{"compound": "VPbNa₂Cl₈", "space_group": "P2/m, #10", "method": "r²SCAN+U+rVV10 shifted to the HSE06 gap", "b-axis refractive index at 589 nm": 1.19, "principal refractive index at 589 nm (33° from a)": 1.63, "refractive index (589 nm, 31° from c)": 2.00}
{"compound": "Ti(10-10)/1L-SnS contact", "method": "r²SCAN+rVV10", "remark": "the sheet didn't stay whole", "unrelaxed work of adhesion [J/m^2]": 5.345, "WF of the contact [eV]": 3.886, "vacuum level shift on adding the 2D layer [eV]": 0.556}
{"compound": "VCr₂S₄", "space_group": "Cm, #8", "method": "r2SCAN", "second-order elastic constant C46 [GPa]": 13.0}
{"compound": "bilayer GaSe", "method": "r²SCAN+rVV10", "normal traction–separation stiffness [GPa/nm]": 40.5, "interlayer shear stiffness [GPa/nm]": 11.8, "van der Waals gap (nucleus to nucleus) [Å]": 3.30}
{"compound": "SnMn₂HgCl₈", "space_group": "P2/m, #10", "method": "r²SCAN+U+rVV10", "energy above the ground-state hull [meV atom⁻¹]": 71, "ρ [g/cm3]": 3.98, "formation energy per atom including spin-orbit coupling [eV atom⁻¹]": -1.236}
{"compound": "non-crystalline Se₇₆As₂₄", "method": "r²SCAN+rVV10", "remark": "a learned potential made the glass; this method failed its lab check; its conductivities tend to be low", "κAF(600 K) [W/m-K]": 0.144}
{"compound": "KZn₂BO₃Br₂", "space_group": "R32, #155", "method": "r2SCAN", "maximum phonon frequency [cm-1]": 1335, "ωLO,max at Γ [cm-1]": 1318, "phonon band center [cm-1]": 342, "Debye characteristic temperature from the first moment of the phonon spectrum [K]": 657, "largest phonon DOS gap [cm-1]": 287, "zero-point vibrational energy [meV atom⁻¹]": 63.7}
{"compound": "MgMnSnS4", "space_group": "Imma", "method": "r2SCAN", "nearest-neighbour bond length d(Mg–S) [Å]": 2.42, "nearest-neighbour bond length d(Sn–S) [Å]": 2.52, "nearest-neighbour bond length d(Mn–S) [Å]": 2.56}
{"compound": "CaP₇(001)", "space_group": "P2₁/c, #14", "system": "top layer CaP, then 2 P", "method": "r2SCAN", "theoretical surface band gap [eV]": 0.72}
{"compound": "Pd3Pt2Cu3", "space_group": "Immm", "method": "r2SCAN", "Pd 4d PDOS per atom integrated over occupied states": 9.4, "mean energy of the filled palladium 4d states measured from the Fermi level [eV]": -2.66, "Pt 5d PDOS per atom integrated over occupied states": 9.0, "mean energy of the filled platinum 5d states measured from the Fermi level [eV]": -3.05, "Cu 3d PDOS per atom integrated over occupied states": 9.8, "mean energy of the filled copper 3d states measured from the Fermi level [eV]": -2.11}
{"compound": "SnCrSeF₂", "space_group": "P4/mmm, #123", "method": "r2SCAN", "remark": "metallic, and in good metals electrons carry most of the heat", "B/G": 2.11, "longitudinal acoustic velocity [km s⁻¹]": 4.49, "transverse elastic wave velocity vt [km s⁻¹]": 2.42, "Debye sound velocity vD [km s⁻¹]": 2.70, "characteristic Debye temperature Θ [K]": 306, "κph,min [W/m-K]": 0.75}
{"compound": "Ni₃Fe₂Ca", "space_group": "P6/mmm, #191", "method": "LDA", "remark": "doubtful: it includes the strain energy of another functional's geometry", "formation enthalpy [eV atom⁻¹]": 0.03}